r²SCAN predicts that AgHf4Pt (P4/mmm) has a ⟨q_Bader⟩(Pt) of -1.84 e and a ⟨q_Bader⟩(Ag) of -1.18 e.